Simulation summary

With SevenNet-l3i5 (machine-learned potential), we obtain for zinc-blende SiGe in F-43m a unit cell volume of 174.9 Å³, a number of formula units Z of 4 and a volume per atom of 21.87 Å³. Calculations on the tin germanide SnGe3 in C2/m, #12 with PET-OMat-S (machine-learned potential) yield a volume of the conventional unit cell of 432.8 Å³ and a number of formula units Z of 4. With PBE+D3, we obtain for In2NAs in P3m1, #156 a unit-cell volume (4 atoms) of 88.21 Å³. With MACE-MPA-0 (machine-learned potential), we obtain for the gadolinium silver sulfide GdAgS2 in R-3m, #166 a unit cell volume (hexagonal axes) of 263.5 Å³ and a number of atoms in the cell of 12. Calculations on the barium chromium vanadium sulfide Ba2CrVS6 in P-3m1, #164 with PET-OMat-S (machine-learned potential) yield a volume of the conventional unit cell (10 atoms) of 223.8 Å³. Calculations on the thallium tin fluoride TlSn2F5 in P3, #143 with DFT (r2SCAN) yield a unit cell volume (Z = 3) of 473.3 Å³. Calculations on Hf3Au4 intermetallic in I4/mmm, #139 with DFT (r2SCAN) (remark: doubtful) yield a unit cell volume (Z = 2) of 264.2 Å³. Calculations on Ca2HfZrSbP3 in Pm, #6 with PET-MAD-S 1.6 (machine-learned potential) yield a cell volume of 181.8 Å³, a number of formula units Z of 1 and a volume per atom of 22.73 Å³. With r²SCAN+SOC, we obtain for TiMoCN in R-3m, #166 a cell volume V (hexagonal axes) of 239.8 Å³, a number of atoms in the cell of 24 and a volume per atom of 9.992 Å³. Calculations on HgMgTe2 in R3m with DFT-PBEsol yield a cell volume (hexagonal axes, 12 atoms) of 407.8 Å³. With PET-MAD-S 1.6 (machine-learned potential), we obtain for VTaSi2 in Cmmm a cell volume of 114.7 Å³ and a number of formula units Z of 2. With DFT (r2SCAN), we obtain for ordered Ba0.25Sr0.75O in Cmmm, #65 a volume of the unit cell (16 atoms) of 291.2 Å³ and a volume per atom of 18.20 Å³. With DFT (r2SCAN), we obtain for Zn3In3AsP2Te3 in Cm, #8 a conventional cell volume of 661.9 Å³ and a number of formula units Z of 2. Calculations on the lanthanum silver antimonide La6AgSb5 in I4/mmm, #139 with DFT (r2SCAN) yield a volume of the conventional unit cell of 1578 Å³ and a number of formula units Z of 4. With DFT (r2SCAN), we obtain for RbLi3BeO3 in P21 a volume of the conventional unit cell (16 atoms) of 173.0 Å³. Calculations on NbNS in Pmmn with r²SCAN+rVV10 yield a unit cell volume of 103.7 Å³, a number of formula units Z of 2 and a volume per atom of 17.28 Å³. Calculations on the bismuth indium oxide BiIn3O6 in R3, #146 with DFT (r2SCAN) yield a unit-cell volume (hexagonal axes, Z = 3) of 407.1 Å³ and a volume per atom of 13.57 Å³. Calculations on C4H14Al2N2O10P2 in P21/c, #14 with r²SCAN+rVV10 yield a unit cell volume (Z = 2) of 559.6 Å³. Calculations on C14H20N4S in P21 with r²SCAN+rVV10 yield a volume of the unit cell of 682.5 Å³ and a number of formula units Z of 2. With DFT (r2SCAN), we obtain for Rh3Ni5 intermetallic in Cmmm, #65 a cell volume (Z = 2) of 192.3 Å³ and a volume per atom of 12.02 Å³. With DFT (r2SCAN), we obtain for SmPd2Pb intermetallic in Fm-3m, #225 a unit-cell volume (16 atoms) of 331.0 Å³. With rev-vdW-DF2, we obtain for BiSbSeTe2 in Cm, #8 a volume of the conventional unit cell of 661.3 Å³, a number of formula units Z of 4 and a volume per atom of 33.07 Å³. With rev-vdW-DF2, we obtain for BP in P-6m2, #187 a volume of the unit cell of 63.80 Å³, a number of atoms in the cell of 4 and a volume per atom of 15.95 Å³. With DFT (r2SCAN), we obtain for Y2CF2 in P-3m1, #164 a volume of the unit cell (5 atoms) of 73.50 Å³. With optB88-vdW, we obtain for InAlNAs in Pmm2, #25 a unit-cell volume of 76.67 Å³ and a number of formula units Z of 1. Calculations on ordered Mg0.5Zn0.5O in Fmm2, #42 with vdW-DF-cx yield a unit cell volume of 779.7 Å³, a number of atoms in the cell of 64 and a volume per atom of 12.18 Å³. With SevenNet-l3i5 (machine-learned potential), we obtain for Hg4S3Se in P3m1, #156 a cell volume V of 224.3 Å³ and a number of formula units Z of 1. With rev-vdW-DF2, we obtain for CuAlOSe in P4/nmm, #129 a volume of the unit cell of 110.1 Å³ and a number of formula units Z of 2. Calculations on Ni2SiP in Pbca, #61 with DFT (r2SCAN) yield a volume of the unit cell (32 atoms) of 393.0 Å³. Calculations on FeSbSe in P21/c with r²SCAN+rVV10 yield a unit cell volume (12 atoms) of 213.2 Å³. Calculations on the lithium titanium iridium oxide LiTiIrO4 in Imma, #74 with DFT (r2SCAN) yield a cell volume V of 297.9 Å³ and a number of formula units Z of 4. With r²SCAN+rVV10, we obtain for K3Nb3O6(BO3)2 in P-62m a unit-cell volume of 261.2 Å³, a number of atoms in the cell of 20 and a volume per atom of 13.06 Å³.